Calculated properties

crystal, symmetry, case, method, remark, result
Ga5 Ni2 Rh1 Ru2, R-3m, "under uniaxial strain of +1% in the [0001] direction, other dimensions fixed", r2SCAN meta-GGA, -, "DOS within ~0.2 eV of E_F 0.390 states/eV per atom; energy relative to the unstrained structure 1.063 meV atom⁻¹; σ (uniaxial, tension positive) 2.957 GPa"
S1 Sb1 Sc2, R-3m, at the lattice parameters of Sc2BiS, DFT-LDA, -, DOS within ~0.2 eV of E_F 0.508 states/eV per atom; average electron speed at the Fermi level 4.477 10⁵ m/s
ordered AlSb0.75As0.25, R-3m, pressurized to 4.5 GPa, DFT (PBEsol), -, DOS within ~0.2 eV of E_F 0.387 states/eV per atom
L12 TaCo3, Pm-3m, -, HSE06 hybrid DFT, -, DOS within ~0.2 eV of E_F 0.339 states/eV per atom; average electron speed at the Fermi level 5.149 10⁵ m/s
Au2 Mg1 Sc1, P63/mmc, -, r2SCAN meta-GGA, -, DOS within ~0.2 eV of E_F 0.625 states/eV per atom
Bi1 Sc1 Zr1, I4/mmm, (110)-plane biaxial strain: -4.5%, AM05, -, DOS within ~0.2 eV of E_F 1.008 states/eV per atom
Ni2 Sn1 Te2, -, "freestanding sheet, bilayer, 180° twist, Te on top of Sn", r²SCAN+rVV10, -, DOS within ~0.2 eV of E_F 0.585 states/eV per atom
Au8 Sn1 Zn2, C2/m, "(1 0 0) slab, slab thickness = 21.2 Å", r2SCAN meta-GGA, -, DOS within ~0.2 eV of E_F 0.266 states/eV per atom
Ni1 Ru5 W2, Amm2, (001)-plane biaxial strain: +2%, r²SCAN+SOC, "doubtful: the average over energy may be far from the value at the Fermi level itself, and can even change the other way", DOS within ~0.2 eV of E_F 0.700 states/eV per atom
In2 N1 Sb1, Pmc21, -, HSE06 hybrid DFT, -, DOS within ~0.2 eV of E_F 0.140 states/eV per atom
As4 B3 In1, R3m, pressurized to 10 GPa, r2SCAN meta-GGA, -, DOS within ~0.2 eV of E_F 0.179 states/eV per atom
In1 Pt2 Sc3, P4/mmm, -, MS1, -, DOS within ~0.2 eV of E_F 0.545 states/eV per atom
ordered Mg0.6Hg0.4O, I4/mmm, -, HSE06 hybrid DFT, -, DOS within ~0.2 eV of E_F 0.043 states/eV per atom
C1 Zr2, P-3m1, at the lattice parameters of Ti2C, HSEsol, -, DOS within ~0.2 eV of E_F 0.488 states/eV per atom; average electron speed at the Fermi level 4.345 10⁵ m/s
Au1 Ni2 Zn1, Pmmn, "(1 0 0) slab, slab thickness = 10.6 Å", r2SCAN meta-GGA, -, DOS within ~0.2 eV of E_F 0.983 states/eV per atom
Cu5 Ti1, F-43m, -, HISS, -, DOS within ~0.2 eV of E_F 0.452 states/eV per atom